Cd4Sb2S (space group I4/mmm) by DFT-LDA -> conventional cell volume 362.3 Å³, number of atoms in the cell 14
Gd3GaO (space group Pm-3m) by MACE-MPA-0 (machine-learned potential) (remark: not the ground state) -> conventional cell volume 110.2 Å³, number of atoms in the cell 5
table salt (space group P-1) by DFT (r2SCAN) -> conventional cell volume (Z = 10) 699.8 Å³
rhombohedral antimony (space group R-3m) by PBE+D3(BJ) -> conventional cell volume (hexagonal axes) 177.3 Å³, number of atoms in the cell 6
Mg4HfN4 (space group R-3m) by DFT (r2SCAN) -> conventional cell volume (hexagonal axes, 27 atoms) 305.9 Å³, volume per atom 11.33 Å³
AgCuO (space group Cmcm) by DFT (PBEsol) -> conventional cell volume 158.9 Å³, number of atoms in the cell 12
Co2Pt5Ge3Si5 (space group R3m) by DFT (PBEsol) -> conventional cell volume (hexagonal axes, Z = 3) 712.3 Å³
Li11Sr2Ga6 (space group R-3m) by DFT (r2SCAN) -> conventional cell volume (hexagonal axes) 1089 Å³, number of atoms in the cell 57